Simulation summary

Q: What does r2SCAN give for BiTaTi₂ [No. 123]?
A: The states at the Fermi level per eV per atom of its element (Ti 3d) is 1.03, the states at the Fermi level per eV per atom of its element (Ta 5d) is 0.50, the states at the Fermi level per eV per atom of its element (Bi 6s) is 0.035 and the states at the Fermi level per eV per atom of its element (Bi 6p) is 0.11.

Q: What does r2SCAN give for KLuP2O7 [P21/c]?
A: The hole mass (at 20° from the normal to the ab plane) is 8.0 m_e, the hole mass (along b) is 9.3 m_e and the hole mass (at 20° from a) is 24 m_e.

Task: estimate the r2SCAN+rVV10 result for AlSbTeZn [No. 160] (at 600 K).
Answer: lattice thermal conductivity 7.1 W/(m K), isotopically pure lattice thermal conductivity 7.1 W/(m K), lattice thermal conductivity in 100 nm grains 3.9 W/(m K), lattice thermal diffusivity 5.0 mm²/s, isochoric heat capacity 1.42 MJ/(m³ K) and heat capacity weighted anharmonic linewidth percent of frequency 2.0

Task: estimate the r2SCAN with HSE06 band edges result for Y3Ga on amorphous Al2O3 (remark: a learned potential made the glass; doubtful).
Answer: hole barrier 5.06 eV

Task: estimate the r2SCAN result for BiInOSc₄ [No. 63].
Answer: states at the Fermi level per eV per atom of its element (Sc 3d) 0.70, states at the Fermi level per eV per atom of its element (In 5s) 0.011, states at the Fermi level per eV per atom of its element (In 5p) 0.25, states at the Fermi level per eV per atom of its element (Bi 6s) 0.008, states at the Fermi level per eV per atom of its element (Bi 6p) 0.096 and states at the Fermi level per eV per atom of its element (O 2p) 0.039

Task: estimate the LDA result for HgSe [I4/mmm].
Answer: formation energy -0.07 eV per atom
In experiments on HgSe (F-43m), the formation enthalpy is -10.4 kcal/mol (298 K).

Task: estimate the r2SCAN+rVV10 result for the In(101)–wurtzite-structured ZnO(112̄0) interface (remark: this method failed a lab check: a work of adhesion's change between two substrates).
Answer: work of separation 0.95 J/m², work of adhesion (at most twice the metal's surface energy) 0.95 J/m² and contact angle 33 degrees

Q: What does r2SCAN give for Al₅Cu₅Sc₂ [No. 187]?
A: The bulk modulus is 113 GPa.

Task: estimate the r2SCAN result for Y3ScGa2Se6 [Cm] (+0.8% biaxial strain in the (100) plane).
Answer: lattice constant a 6.951 Å, lattice constant b 12.16 Å, lattice constant c 7.356 Å, density 5.212 g/cm³, mean distance to the nearest neighbour 2.822 Å and shortest distance from Ga to its first shell of neighbours 2.895 Å

Task: estimate the r2SCAN result for MgPtZn2 [I4/mmm].
Answer: magnetic moment 0.00 μB per atom

Q: What does r2SCAN give for Li2LaTa2O7 [I4/mmm]?
A: The bulk modulus is 115 GPa.

Task: estimate the r2SCAN result for AlPdPt₂ [No. 127].
Answer: field gradient Vzz (Pd) -7.07 ×10²¹ V/m², field gradient's asymmetry (Pd) 0.00, quadrupole coupling size (Pd) 113 MHz, highest NQR line (Pd) 33.9 MHz, field gradient Vzz (Al) 3.36 ×10²¹ V/m² and field gradient's asymmetry (Al) 0.31

Task: estimate the PBE0 result for SSiZr [No. 129].
Answer: isotropic shear modulus 103 GPa, isotropic Young's modulus 249 GPa, isotropic Poisson's ratio 0.207, elastic constant C11 292 GPa, elastic constant C12 70.6 GPa and elastic constant C13 77.0 GPa

Q: What does r2SCAN give for HfMgN₂ [No. 62] (at 600 K)?
A: The lattice thermal conductivity is 10 W/(m K), the isotopically pure lattice thermal conductivity is 10 W/(m K), the lattice thermal conductivity in 100 nm grains is 5.7 W/(m K), the lattice thermal diffusivity is 3.5 mm²/s, the isochoric heat capacity is 2.93 MJ/(m³ K) and the heat capacity weighted anharmonic linewidth percent of frequency is 2.4.

Q: What does HLE16 give for AsNa₂Rb [No. 59] (remark: doubtful)?
A: The mean electronic relative permittivity is 5.436 and the long-wavelength refractive index (mean over directions) is 2.332.

Task: estimate the r2SCAN+rVV10 result for an Im3̄m Li(110)/Pnma PdGe(011) stack, coincidence cell 3.
Answer: work of separation 2.09 J/m², shortest distance across 2.49 Å and contact potential -1.54 eV

Q: What does r2SCAN give for Dy3FeGaS7 [P63]?
A: The nearest neighbours (Ga–S) is 2.25 Å, the nearest neighbours (Fe–S) is 2.46 Å and the nearest neighbours (Dy–S) is 2.74 Å.

Q: What does r2SCAN give for IrNi₂Ta [No. 38]?
A: The resistivity times mean free path along worst axis is 51.2 ×10⁻¹⁶ Ω m².

Q: What does LDA give for substitutional lead on the indium site (Pb_In) (site 2 of 2) in In₂Se₆Zn₃ [No. 146] (1 in 6) (remark: doubtful)?
A: The net spin moment of the cell is 0.227 μB and the largest spin moment on one atom is 0.044 μB.

Q: What does PBEsol give for Cu2SiS3 [Imm2]?
A: The shear modulus (Hill average) is 37.46 GPa, the Young's modulus (Hill average) is 99.21 GPa, the Poisson's ratio (Hill average) is 0.324, the longitudinal speed of sound in a polycrystal is 5.945 km/s, the transverse speed of sound in a polycrystal is 3.033 km/s and the elastic Debye temperature is 392.8 K.

Task: estimate the r2SCAN result for La3Mg2In [P4/mmm].
Answer: interband ε2 (0.5 eV) 23, interband ε2 (0.75 eV) 29, interband ε2 (1 eV) 40, interband ε2 (1.25 eV) 36, interband ε2 (1.5 eV) 26 and interband ε2 (2 eV) 19

Task: estimate the PBEsol result for Cl₄I₂Rb₂Se [No. 139].
Answer: static dielectric constant 12.5

Task: estimate the r2SCAN result for Ir₄Ni [No. 87].
Answer: absorption of a small sphere in water (400 to 700 nm) 6.8 μm²/μm³ and absorption of a small sphere in water (700 to 1350 nm) 1.9 μm²/μm³

Q: What does PBEsol+DMFT give for Al₃CoNi₂Ru₂ [No. 160]?
A: The largest lasting moment of a d shell in the paramagnet is 1.746 μB and the largest instantaneous moment of a d shell is 1.954 μB.

Q: What does HSE06 give for La₂O₆SnSr [No. 146] (remark: without LO-TO splitting)?
A: The highest zone-center phonon is 601 cm⁻¹.

Task: estimate the OFR2 result for HfRhCuZn [I-4m2] (on the lattice of HfRhPtZn).
Answer: density of states within about 0.2 eV of the Fermi level 0.644 states/eV per atom and mean Fermi velocity 2.910 10⁵ m/s

Q: What does r2SCAN+rVV10 give for a R3m MoS₂(0001)/P4₁2₁2 SiO₂(101) stack?
A: The work of separation is 0.418 J/m², the shortest distance across is 1.61 Å and the interface dipole is -1.88 eV.

Q: What does r2SCAN give for HfNi₆Sc₅ [No. 71]?
A: The mean Bader basin volume (Sc) is 10.9 Å³, the mean Bader basin volume (Hf) is 14.2 Å³ and the mean Bader basin volume (Ni) is 19.9 Å³.

Q: What does r2SCAN give for FeNi₂Rh [No. 119]?
A: The colour CIELAB (L*) is 85, the colour CIELAB (a*) is -1, the colour CIELAB (b*) is 0.00 and the colour CIELAB (C*) is 1.

Q: What does r2SCAN give for Fe₃Ge₅La₂ [No. 12]?
A: The mean Bader basin volume (La) is 21.0 Å³, the mean Bader basin volume (Fe) is 14.2 Å³ and the mean Bader basin volume (Ge) is 19.7 Å³.

Task: estimate the r2SCAN result for Mg₃O₁₄P₄Sr [No. 14] (at 600 K).
Answer: lattice thermal conductivity (a) 2.1 W/(m K), lattice thermal conductivity (b) 1.9 W/(m K) and lattice thermal conductivity (c) 2.2 W/(m K)

Task: estimate the r2SCAN result for Cu on ZnS(110).
Answer: interface energy 1.20 J/m²